Simulation summary

copper aluminum selenide (P4_2/m)
functional: r²SCAN + SOC
spin-orbit-induced spin splitting in the valence band: 0.00 meV
valence-band spin-splitting strength αv: 0.00 eV Å
SOC-induced conduction-band spin splitting: 0.00 meV
k-linear conduction-band spin-splitting coefficient: 0.00 eV Å

Bi2(SO4)3 (R-3)
functional: r²SCAN + SOC
spin-orbit-induced spin splitting in the valence band: 0.00 meV
valence-band spin-splitting strength αv: 0.00 eV Å
SOC-induced conduction-band spin splitting: 0.00 meV
k-linear conduction-band spin-splitting coefficient: 0.00 eV Å